| crystal | symmetry | case | theory | remark | result | observed |
|---|---|---|---|---|---|---|
| Sr4MnRuO8 | Cmmm | - | HSE06 | - | calculated min. direct gap 1.38 eV | - |
| dititanium nitride (Ti2N) | P-3m1, #164 | +2.4% shear, axes [11-20] and [1-100] | PBEsol | - | lowest ω_opt(Γ) (< 0 if imaginary) 192.7 cm-1 | - |
| ordered Hf0.5Zr0.5RhSb | R3m, #160 | - | PET-MAD-S 1.6+D3(BJ) (machine-learned potential) | - | lowest ω_opt(Γ) (< 0 if imaginary) 87.24 cm-1 | - |
| Mn2Pd2Pt | Immm, #71 | - | r2SCAN | - | formation energy -0.54 eV per atom | - |
| CsSeO2F | Pnma | - | r2SCAN | - | K_0 20 GPa | - |
| LaZn2PN4(102) slab | I-42m, #121 | outermost layer N, subsurface N and LaZn2P, from the bulk band edges | r2SCAN | - | surface electron affinity χ 2.06 eV | - |
| ordered ZrSe0.5S1.5 | C2/m, #12 | Al_Zr, Wyckoff site 4i, x = 0.25, y = 0, z = 0.12 | DD-RSH-CAM | further charges may be stable | acceptor level (0/−) above E_v 0.28 eV; acceptor level (0/−) below E_c 1.22 eV | - |
| NiAs-type ScTe | P63/mmc | - | the RPA on formation and cohesion (on r2SCAN's orbitals) | - | RPA cohesive energy 4.36 eV per atom; formation energy E_f at the RPA level -1.29 eV per atom | - |
| Sn2OF2 | C2/m, #12 | - | r2SCAN+rVV10 | - | ρ 5.37 g/cm³; E_hull (compound itself excluded from the hull) 15 meV atom⁻¹; cohesive energy E_c 4.35 eV per atom | density = 5.11 g/cm³ (single crystal, measured density) |
| MnGaPaO5 | C2/c, #15 | - | r2SCAN+U shifted to the HSE06 gap | - | zero-frequency electronic refractive index 2.16; optical dielectric constant 4.68; index of refraction n for 589 nm light 2.24; long-wavelength birefringence 0.105; optical anisotropy Δn (589 nm) 0.107; ν_d 21 | - |
| Li2W2O7 | P-1 | interstitial Li, in the growth that favours it most | r2SCAN with HSE06 band edges | - | defect formation energy at mid-gap -0.42 eV | - |
| La4SiO8 | Pnma, #62 | - | r2SCAN | - | single-axis rms displacement u_rms (La, 0 K) 0.033 Å; single-axis rms displacement u_rms (Si, 0 K) 0.043 Å; single-axis rms displacement u_rms (O, 0 K) 0.060 Å | - |
| indium beta-alumina (InAl11O17) | - | +1% biaxial strain parallel to (10-10) | PBEsol | - | lowest ω_opt(Γ) (< 0 if imaginary) 34.66 cm-1; relative permittivity ε_r (electronic contribution, averaged over directions) 3.270; n_∞ (orientational average) 1.808 | - |
| Cs3Tl2Br7 | I4/mmm, #139 | - | r2SCAN+rVV10 | - | Im ε_inter at ħω = 3 eV 1.2; Im ε_inter at ħω = 5 eV 0.82 | - |
| RhPO4 | Cmcm | - | r2SCAN | - | formation energy -1.71 eV per atom | - |
| Tl2Au2P2Se6 | C2/m, #12 | CB electrons | r2SCAN with spin–orbit coupling | The undoped crystal's own electrons and holes change the coefficient by 10 μV/K or more up to 10¹⁸ per cm³ at 900 K, and the second set's often at heavier doping and lower temperature too. Those values hang on the gap, and on giving electrons and holes the same relaxation time. r2SCAN usually makes a gap too narrow. HSE06 gives these bands a gap of 1.55 eV | maximum power factor divided by relaxation time at 300 K 8.2 ×10¹⁰ W/(m K² s); maximum power factor divided by relaxation time at 600 K 23 ×10¹⁰ W/(m K² s); maximum power factor divided by relaxation time at 900 K 38 ×10¹⁰ W/(m K² s) | - |
| Zr2Se | P4/nmm | - | r2SCAN | - | K_0 91 GPa | - |
| Dy2O2(CN2) | P-3m1, #164 | CB electrons | r2SCAN with spin–orbit coupling | - | peak τ-scaled power factor σS²/τ at 300 K under the constraint abs(S) ≥ 100 μV K⁻¹ 3.8 ×10¹⁰ W/(m K² s); peak τ-scaled power factor σS²/τ at 600 K under the constraint abs(S) ≥ 100 μV K⁻¹ 19 ×10¹⁰ W/(m K² s) | - |
| cubic ZnGa2O4(100)/tetragonal BaZrN2(001) interface | - | - | r2SCAN+rVV10 | - | shortest nearest-neighbor distance across the interface 1.89 Å; potential step due to the interface dipole 2.98 eV | - |
| Ba4Nb2O9 | P63/m, #176 | K_Ba, 4f site at (1/3, 2/3, 0.14), at the chemical potential limit minimizing the defect formation energy | r2SCAN with HSE06 band edges | further charges may be stable | defect formation energy at mid-gap -0.34 eV | - |
| Sc2Au3In | P-3m1 | neutral Sc-on-In antisite, 36-atom cell, from the pure elements | PBEsol | - | formation energy E_f -0.64 eV | - |
| CeS3 | P21/m, #11 | - | HSE06 | - | calculated min. direct gap 1.76 eV; calculated electronic band gap E_g with SOC included 1.61 eV | - |
| PtP2O6 | Pmna, #53 | O_i | HSE06 | further charges may be stable | acceptor level (0/−) above E_v 1.30 eV; acceptor level (0/−) below E_c 3.09 eV; double acceptor level (−/2−) above E_v 2.63 eV; double acceptor level (−/2−) below E_c 1.76 eV | - |
| BaLa3Te4 | Cmmm | - | AM05 | - | calculated energy band gap 0.00 eV | - |